Computed values

Ga5CuSc3 (space group P-62m) by r²SCAN -> C11 144 GPa, C12 73.6 GPa, C13 65.3 GPa, C33 168 GPa, C44 86.9 GPa
BaGe4O9 (space group P321) by r²SCAN (remark: signs depend on the cell's orientation) -> Pockels coefficient r11 0.40 pm/V, Pockels coefficient r41 0.29 pm/V
Pb2SrO2F2 (space group C2/m) by r²SCAN+rVV10 (remark: doubtful) -> hole effective mass m_h* harmonically averaged over directions 1.883 m_e
K2MgC2O6 (space group R-3m) by r²SCAN -> formation energy per atom -2.06 eV/atom
PuBO3 (space group P2_1/m) by r²SCAN+U -> hull distance 29 meV atom⁻¹, crystal density 8.24 g/cm^3
Ra2FeWO6 (space group I4/mmm) by r²SCAN+U -> basal-plane hole effective mass 3.4 m_e
Ga4Nb5 (space group P6_3/mcm) by r²SCAN -> Δa/a_0 in percent at a ΔV/V_0 of 1% 0.33, percentage lattice strain Δc/c at 1% volume dilatation 0.34
Al6Ca4O12S (space group I-43m), free holes by r²SCAN+SOC (remark: The holes are so heavy that they may hop rather than move in bands, which the calculation assumes) -> 900 K Seebeck coefficient when doped to 1e+18 carriers per cubic centimeter 830 uV/K, 900 K Seebeck coefficient when doped to 1e+19 carriers per cubic centimeter 632 uV/K, 900 K Seebeck coefficient when doped to 1e+20 carriers per cubic centimeter 434 uV/K, 900 K Seebeck coefficient when doped to 1e+21 carriers per cubic centimeter 231 uV/K
GaZnEr (space group P6_3/mmc) by r²SCAN -> occupation n_4p per Ga atom 3.0, occupied Ga 4p band center relative to the Fermi level -2.31 eV
1L-HfSeS/1L-MoxW1−xS2 (x = 0.75) by r²SCAN+rVV10 -> interfacial binding energy (E_b) 15.79 meV/Å^2, d_interlayer 3.336 Å, interlayer dipole step 0.015 eV
Zr2ThSe3S3 (space group C2/m) by r²SCAN+rVV10 -> formation energy per atom -1.79 eV/atom
MgYLa (space group Cmcm) by r²SCAN -> spectral reflectance R(λ) at 450 nm 62 %, spectral reflectance R(λ) at 550 nm 61 %, spectral reflectance R(λ) at 633 nm 62 %, spectral reflectance R(λ) at 650 nm 62 %